Calculated properties

lithium fluoride (No. 194) / r2SCAN / unit cell volume 37.28 Å³ / number of formula units Z 2 / volume per atom 9.320 Å³
HgZn3STe3 (No. 156) / LDA / unit cell volume 215.8 Å³ / number of formula units Z 1 / volume per atom 26.97 Å³
rubidium hexafluorosilicate (No. 225) / PBEsol / unit cell volume (36 atoms) 592.7 Å³ / volume per atom 16.46 Å³
Ca2HgO3 (P-3m1) / MACE-MPA-0 (machine-learned potential) / unit cell volume (6 atoms) 86.76 Å³
rock-salt ZnO (Fm-3m) / PBEsol / unit cell volume 77.63 Å³ / number of formula units Z 4
Ta3WSi2C6 (No. 156) / BEEF-vdW / unit cell volume (Z = 1) 153.9 Å³
B3N2As (No. 42) / r²SCAN+D3(BJ) / unit cell volume 289.7 Å³ / number of atoms in the cell 24
La6YCd (No. 155) / r2SCAN / unit cell volume (hexagonal axes, Z = 3) 827.3 Å³